formula; space group; system; method; remark; result
ZrWSe4; P2/m; -; vdW-DF-cx; -; density of electronic states g(E) within roughly 0.2 eV on either side of the Fermi level 0.559 states/eV per atom
tetragonal Mo3Cr (110); P4/mmm, tetragonal; 6.5 Å thick film; PBEsol; doubtful; density of electronic states g(E) within roughly 0.2 eV on either side of the Fermi level 0.905 states/eV per atom
tetragonal Hf3Cu; P4/mmm, tetragonal; -; PBEsol; -; "density of electronic states g(E) within roughly 0.2 eV on either side of the Fermi level 0.821 states/eV per atom; mean magnitude of the group velocity on the Fermi surface 2.796 10⁵ m/s; G_VRH 53.86 GPa; E_VRH 141.2 GPa; c11 202.5 GPa; c12 67.45 GPa"
hexagonal Sc2CSb; P63/mmc, hexagonal; -; HSE06; -; density of electronic states g(E) within roughly 0.2 eV on either side of the Fermi level 0.236 states/eV per atom
tetragonal Nb3Cr; P4/mmm, tetragonal; -; PBEsol; -; "density of electronic states g(E) within roughly 0.2 eV on either side of the Fermi level 1.127 states/eV per atom; mean magnitude of the group velocity on the Fermi surface 4.733 10⁵ m/s; G_VRH 38.00 GPa; E_VRH 107.1 GPa; energy relative to the C2/m phase -14.81 meV atom⁻¹; Poisson's ratio (Voigt–Reuss–Hill average) 0.410"
FeCoAl2; Fm-3m; at 10 GPa; PBEsol; -; "density of electronic states g(E) within roughly 0.2 eV on either side of the Fermi level 0.861 states/eV per atom; mean magnitude of the group velocity on the Fermi surface 3.040 10⁵ m/s; G_VRH 146.1 GPa; E_VRH 363.5 GPa; c11 385.6 GPa; c12 161.9 GPa"
V5Ni; P2/m; +1% biaxial strain in the (001) plane; HSE06; -; "density of electronic states g(E) within roughly 0.2 eV on either side of the Fermi level 0.837 states/eV per atom; E_strain 1.713 meV atom⁻¹; ⟨σ_∥⟩ (tension positive) 1.734 GPa"
Fe9Ge; C2/m; at 5 GPa; PBEsol; -; "density of electronic states g(E) within roughly 0.2 eV on either side of the Fermi level 0.939 states/eV per atom; spin polarisation of the electronic states near the Fermi level 2.10 %; maximum local spin moment 2.294 μB"
hexagonal Au3Zn (11-20); P-6m2, hexagonal; 8.7 Å thick film; PBEsol; doubtful; density of electronic states g(E) within roughly 0.2 eV on either side of the Fermi level 0.223 states/eV per atom
Ni2Zn2Ge; P-3m1; -; BEEF-vdW; -; density of electronic states g(E) within roughly 0.2 eV on either side of the Fermi level 0.438 states/eV per atom
hexagonal Hf6NiSb2; P-62m, hexagonal; fixed Hf6NiGa2 cell; WC; -; density of electronic states g(E) within roughly 0.2 eV on either side of the Fermi level 0.546 states/eV per atom
orthorhombic TaSb2; Immm, orthorhombic; -; HSEsol+SOC; -; density of electronic states g(E) within roughly 0.2 eV on either side of the Fermi level 0.650 states/eV per atom
trigonal HfMoSi2C4; P3m1, trigonal; biaxially strained by +2% in the (0001) plane, cell otherwise fixed; rev-vdW-DF2; doubtful: the average over energy may be far from the value at the Fermi level itself, and can even change the other way; density of electronic states g(E) within roughly 0.2 eV on either side of the Fermi level 0.343 states/eV per atom
orthorhombic MgPt5; Cmmm, orthorhombic; +1.5% uniaxial deformation along [100], cell otherwise fixed; HISS; -; density of electronic states g(E) within roughly 0.2 eV on either side of the Fermi level 0.467 states/eV per atom
trigonal Ti2S3Te; P3m1, trigonal; -; vdW-DF3-opt2; -; density of electronic states g(E) within roughly 0.2 eV on either side of the Fermi level 0.368 states/eV per atom
orthorhombic TaNbMo2 (100); Cmm2, orthorhombic; 9.5 Å thick film; HSE12s+SOC; -; density of electronic states g(E) within roughly 0.2 eV on either side of the Fermi level 0.770 states/eV per atom
tetragonal MoRuFe2; P4/mmm, tetragonal; -; PBEsol; not the ground state; "density of electronic states g(E) within roughly 0.2 eV on either side of the Fermi level 1.171 states/eV per atom; mean magnitude of the group velocity on the Fermi surface 3.368 10⁵ m/s; spin polarisation of the electronic states near the Fermi level -30.54 %; maximum local spin moment 0.747 μB; MAE per atom (> 0 for easy axis) -0.022 meV atom⁻¹; MCA energy density (+ easy axis, − easy plane) -0.287 MJ/m³"
tetragonal Ni5Ga4Al (110); P4/mmm, tetragonal; 6.1 Å thick film; HSE06; -; density of electronic states g(E) within roughly 0.2 eV on either side of the Fermi level 0.406 states/eV per atom
orthorhombic Zr2TaNbGe2; Immm, orthorhombic; ε_biax = -1.5% in the (001) plane; PBEsol; -; "density of electronic states g(E) within roughly 0.2 eV on either side of the Fermi level 0.448 states/eV per atom; E_strain 9.027 meV atom⁻¹; ⟨σ_∥⟩ (tension positive) -5.512 GPa"
hexagonal SrNi2Cu3; P6/mmm, hexagonal; -; LDA; doubtful; density of electronic states g(E) within roughly 0.2 eV on either side of the Fermi level 0.530 states/eV per atom
orthorhombic InBSb2; C222, orthorhombic; -; LDA; -; "density of electronic states g(E) within roughly 0.2 eV on either side of the Fermi level 0.484 states/eV per atom; mean magnitude of the group velocity on the Fermi surface 7.507 10⁵ m/s"
hexagonal Hf3IrAu2Al3; P-62m, hexagonal; at a pressure of 4 GPa; SCAN; -; density of electronic states g(E) within roughly 0.2 eV on either side of the Fermi level 0.434 states/eV per atom
Nb3Ru4Cu; I4/mmm; (100) surface, 4.4 Å film; r2SCAN+rVV10+SOC; doubtful; density of electronic states g(E) within roughly 0.2 eV on either side of the Fermi level 0.688 states/eV per atom
LiScTaCoCu2Al3; Pm; -; PBEsol; -; density of electronic states g(E) within roughly 0.2 eV on either side of the Fermi level 0.709 states/eV per atom
rock-salt TaC; Fm-3m; -2.4% biaxial strain in the (111) plane; GW (G₀W₀@PBEsol); -; "density of electronic states g(E) within roughly 0.2 eV on either side of the Fermi level 0.283 states/eV per atom; mean magnitude of the group velocity on the Fermi surface 10.44 10⁵ m/s"
orthorhombic Ba3O; Cmme, orthorhombic; -; SCAN+rVV10; -; density of electronic states g(E) within roughly 0.2 eV on either side of the Fermi level 1.076 states/eV per atom
rhombohedral Mg2RuGa3; R-3m, rhombohedral; -; PBEsol; -; "density of electronic states g(E) within roughly 0.2 eV on either side of the Fermi level 0.381 states/eV per atom; G_VRH 61.53 GPa; E_VRH 153.9 GPa; c11 159.6 GPa; c12 57.68 GPa; c13 67.27 GPa"
hexagonal Hf4AuC2P; P-6m2, hexagonal; -; r2SCAN+SOC; -; density of electronic states g(E) within roughly 0.2 eV on either side of the Fermi level 0.379 states/eV per atom
orthorhombic LaAuZn2Si; Imm2, orthorhombic; -; HSE06; -; density of electronic states g(E) within roughly 0.2 eV on either side of the Fermi level 0.290 states/eV per atom
trigonal Pt2Cu7; P-31m, trigonal; -; HSE06; -; density of electronic states g(E) within roughly 0.2 eV on either side of the Fermi level 0.293 states/eV per atom
tetragonal Ta2W2Ag; I4/mmm, tetragonal; fixed Ta2W2Ru cell; PBEsol; -; "density of electronic states g(E) within roughly 0.2 eV on either side of the Fermi level 0.777 states/eV per atom; directionally averaged bare plasma frequency 4.252 eV; in-plane Drude plasma frequency 4.669 eV; intraband plasma frequency ω_p (E ∥ c) 3.260 eV; ⟨ρλ⟩ (orientational average) 10.89 10⁻¹⁶ Ω m²; product of resistivity and electron mean free path in the ab plane 9.126 10⁻¹⁶ Ω m²"
tetragonal FeNi2HgN; P4/mmm, tetragonal; fixed FeNi2ZnN cell; LDA; -; "density of electronic states g(E) within roughly 0.2 eV on either side of the Fermi level 0.877 states/eV per atom; spin polarisation of the electronic states near the Fermi level -24.43 %; maximum local spin moment 1.649 μB"